First-principles data

Task: estimate the PBEsol result for tetragonal In$_{4}$ZrSc$_{5}$ (#123).
Answer: cell volume (10 atoms) 218.7 Å³ and volume per atom 21.87 Å³

Q: What does PBEsol give for cubic Mo$_{3}$ReO$_{12}$ (#229)?
A: The cell volume is 433.2 Å³ and the number of atoms in the cell is 32.

Q: What does PBE give for cubic AlBeLi$_{2}$ (#216)?
A: The cell volume is 210.6 Å³ and the number of formula units Z is 4.

Task: estimate the vdW-DF2 result for RbNaMoF6 (P312).
Answer: cell volume (9 atoms) 172.1 Å³ and volume per atom 19.12 Å³